At the vdW-DF2 level, Rh2FeTi3 (space group P4/mmm) (remark: doubtful: it includes the strain energy of another functional's geometry) shows a formation energy of -0.53 eV per atom.
According to r2SCAN meta-GGA, Al4RhRu3 (space group I4/mmm) has a mean Bader charge (Ru) of -2.09 e, a mean Bader charge (Rh) of -2.02 e and a mean Bader charge (Al) of 2.07 e.
At the r2SCAN+rVV10 level, RhMnCs2S4 (space group C2/c) shows a magnetic moment of 0.00 μB per atom.
According to r2SCAN with spin–orbit coupling, SnCaBa2Te4 (space group P2/m) has a undoped conductivity over relaxation time (900 K) of 0.00039 ×10¹⁸ per Ω m s.
According to r2SCAN meta-GGA, Al2Au2Ba3 (space group Immm) has a reflectance (450 nm) of 44 %, a reflectance (550 nm) of 58 %, a reflectance (633 nm) of 60 % and a reflectance (650 nm) of 61 %.
According to r2SCAN meta-GGA, RuMg2La (space group Cmcm) has a calculated band gap of 0.00 eV.
At the PET-OMAD-S (machine-learned potential) level, SnMgPb2Te4 (space group R3m) shows a lowest optical phonon at the zone centre (negative if imaginary) of 42.19 cm⁻¹.
At the r2SCAN meta-GGA level, Be4B6O12Se (space group I-43m) shows a shear modulus of 140 GPa and a Young's modulus of 342 GPa.
According to DFT (PBEsol), the (001) surface of NiTi2O5 (space group Cmcm) (14.8 Å film) has a surface ionization energy of 4.42 eV.
At the r2SCAN meta-GGA level, Ti3SiO (space group Cmcm) shows a rms displacement at 298 K (O, a) of 0.069 Å, a rms displacement at 298 K (O, b) of 0.063 Å and a rms displacement at 298 K (O, c) of 0.063 Å.
At the r2SCAN meta-GGA level, ScKRb2F6 (space group I4/m) shows an electrons per atom (filled shells, F 2p) of 5.7 and a band centre from the valence band top (filled shells, F 2p) of -0.77 eV.
At the r2SCAN meta-GGA level, Sn4GaAg3Sr2 (space group P-4m2) shows a states at the Fermi level of 0.27 per eV per atom.
According to r2SCAN meta-GGA, ScMgRhZn (space group F-43m) has an elastic constant (C11) of 135 GPa, an elastic constant (C12) of 87.5 GPa and an elastic constant (C44) of 54.5 GPa.
According to r2SCAN+rVV10, Ba2H2Se (space group P-3m1) (at 300 K) has a frequency below which heat is carried (50%) of 50 cm-1 and a frequency below which heat is carried (90%) of 88 cm-1.
At the r2SCAN with HSE06 band edges level, a vacant Ca site in In2CaP2 (space group P6_3/mmc) (in the growth environment that most promotes this defect) (remark: further charges may be stable) shows a formation energy with Fermi level in mid gap of 0.36 eV.
At the r2SCAN+rVV10 level, SnBaOS (space group Pbcm) shows an elastic constant (C44) of 22.3 GPa, an elastic constant (C55) of 2.7 GPa and an elastic constant (C66) of 12.0 GPa.